| Crystal | Space group | Theory | dip position in the reflection spectrum [nm] | R at the reflectance dip [%] |
|---|---|---|---|---|
| Mg8Au3Bi2 | Cmmm | r2SCAN | 510 | 48 |
| Y2PtIn3 | Pmm2 | r2SCAN | 720 | 54 |
| SrYAuSi3 | Fmmm | r2SCAN | 420 | 42 |
| Ca2RhBi2 | C2/m | r2SCAN+rVV10 | 390 | 35 |
| Ba2Pd6ZnP | R-3m | r2SCAN | 520 | 48 |
| ScMo | Imma | r2SCAN | 660 | 52 |
| YCu | Cmcm | r2SCAN | 390 | 35 |
| TiRuIr2 | P4/mmm | r2SCAN | 720 | 52 |
| CuMn4S8 | F-43m | r2SCAN | 510 | 37 |
| Ti2FeAl | P4/mmm | r2SCAN | 700 | 51 |
| Mg2Ni | I4/mcm | r2SCAN | 530 | 52 |
| Sr2Ag2Al | C2/m | r2SCAN | 550 | 59 |
| CaNiGa3 | I4mm | r2SCAN | 460 | 43 |
| Mg2Cu4Al3 | Cmce | r2SCAN | 550 | 54 |
| SrRh2Cu | R3m | r2SCAN | 700 | 46 |
| MgNbPd2 | P4/mmm | r2SCAN | 440 | 45 |
| Ba4PAt3 | Cmmm | r2SCAN+rVV10 | 660 | 6 |
| CaAu2Zn2Ga | P-3m1 | r2SCAN | 420 | 69 |
| PdV2Se6 | C2/m | r2SCAN+rVV10 | 570 | 42 |
| SrSb2 | P21/m | r2SCAN+rVV10 | 600 | 46 |
| Ba3Pt2Sb3 | Cmcm | r2SCAN+rVV10 | 650 | 30 |
| MgIrGe2 | Cmcm | r2SCAN | 560 | 46 |
| NbPd6Al | P4/mmm | r2SCAN | 650 | 59 |
| BaRhPdAl5 | Imm2 | r2SCAN | 390 | 41 |